DFT results

Task: estimate the DFT-r2SCAN result for intermetallic Fe₂PdPt₈ [C2/m, monoclinic].
Answer: density of electronic states at εF 0.75 per eV per atom

Q: What does DFT-r2SCAN give for intermetallic SrMg₃In₉ [C2/m, monoclinic]?
A: The density of electronic states at εF is 0.40 per eV per atom.

Task: estimate the DFT-r2SCAN result for cubic Laves phase GdMg₂.
Answer: density of electronic states at εF 0.74 per eV per atom

Q: What does DFT-r2SCAN give for intermetallic Mn₂Al₃ [I4/mmm, tetragonal]?
A: The density of electronic states at εF is 0.34 per eV per atom.

Q: What does DFT-r2SCAN give for strontium nickel rhodium antimonide (SrNiRhSb₂) [P4/nmm, tetragonal]?
A: The density of electronic states at εF is 0.54 per eV per atom.

Q: What does DFT-r2SCAN give for intermetallic LaYAu [P4/nmm, tetragonal]?
A: The density of electronic states at εF is 0.91 per eV per atom.

Q: What does DFT-r2SCAN give for intermetallic Sr₃Pd₄Sn₇ [C2/m, monoclinic]?
A: The density of electronic states at εF is 0.42 per eV per atom.

Task: estimate the DFT-r2SCAN result for intermetallic Y₂FeSn₆ [Cmmm, orthorhombic].
Answer: density of electronic states at εF 0.39 per eV per atom

Q: What does DFT-r2SCAN give for InN₂STi₄ [P6̄m2, hexagonal]?
A: The density of electronic states at εF is 0.52 per eV per atom.

Q: What does r²SCAN+rVV10 give for intermetallic YInBi [I4/mmm, tetragonal]?
A: The density of electronic states at εF is 0.46 per eV per atom.

Task: estimate the DFT-r2SCAN result for ScZr5In2 [Pbam].
Answer: density of electronic states at εF 0.95 per eV per atom

Q: What does DFT-r2SCAN give for intermetallic Au₂ZnGa [P4/mmm, tetragonal]?
A: The density of electronic states at εF is 0.26 per eV per atom.

Task: estimate the DFT-r2SCAN result for intermetallic Sr₄RhAg₃ [Pmm2, orthorhombic].
Answer: density of electronic states at εF 0.54 per eV per atom

Q: What does DFT-r2SCAN give for intermetallic Pd₃Cu₂Ga₄ [C2/m, monoclinic]?
A: The density of electronic states at εF is 0.31 per eV per atom.

Task: estimate the DFT-r2SCAN result for intermetallic IrCu₅Al₆ [Immm, orthorhombic].
Answer: density of electronic states at εF 0.18 per eV per atom

Q: What does DFT-r2SCAN give for intermetallic Ca₈Pt₂Au [Cm, monoclinic]?
A: The density of electronic states at εF is 0.68 per eV per atom.

Task: estimate the DFT-r2SCAN result for silver gold germanide (Ag₂AuGe) [F4̄3m, cubic].
Answer: density of electronic states at εF 0.19 per eV per atom

Q: What does DFT-r2SCAN give for intermetallic Sc₅Ni₂Ag [I4/mcm, tetragonal]?
A: The density of electronic states at εF is 0.85 per eV per atom.

Task: estimate the DFT-r2SCAN result for intermetallic ScCu₂Al₂ [I4/mmm, tetragonal].
Answer: density of electronic states at εF 0.47 per eV per atom

Task: estimate the DFT-r2SCAN result for Sc3IrAg2 [Cmmm].
Answer: density of electronic states at εF 0.59 per eV per atom

Task: estimate the DFT-r2SCAN result for CoVS2 [Pnma].
Answer: density of electronic states at εF 0.38 per eV per atom

Task: estimate the r²SCAN+U+rVV10 result for Cu2FeBr6 [C2/c].
Answer: density of electronic states at εF 0.27 per eV per atom

Q: What does DFT-r2SCAN give for TiAlSb [I4/mmm]?
A: The density of electronic states at εF is 0.33 per eV per atom.

Q: What does DFT-r2SCAN give for HfMn2Pt8 [C2/m]?
A: The density of electronic states at εF is 0.62 per eV per atom.

Task: estimate the DFT-r2SCAN result for intermetallic Zr₂Au [I4/mmm, tetragonal].
Answer: density of electronic states at εF 0.42 per eV per atom

Q: What does DFT-r2SCAN give for titanium indium carbide (Ti₃InC) [Cmcm, orthorhombic]?
A: The density of electronic states at εF is 0.72 per eV per atom.

Task: estimate the DFT-r2SCAN result for titanium ruthenium oxide (TiRuO₄) [Cmmm, orthorhombic].
Answer: density of electronic states at εF 0.10 per eV per atom

Task: estimate the DFT-r2SCAN result for CaCoZnGa2 [P4/mmm].
Answer: density of electronic states at εF 0.26 per eV per atom

Q: What does DFT-r2SCAN give for sodium americium sulfide (NaAmS₂) [R3̄m, rhombohedral]?
A: The density of electronic states at εF is 0.57 per eV per atom.

Task: estimate the DFT-r2SCAN result for Y5Si4 [P41212].
Answer: density of electronic states at εF 0.79 per eV per atom

Task: estimate the DFT-r2SCAN result for Y6Mg5Al [Cmmm].
Answer: density of electronic states at εF 0.98 per eV per atom

Q: What does DFT-r2SCAN give for NbNi2Ir [Pmmn]?
A: The density of electronic states at εF is 0.40 per eV per atom.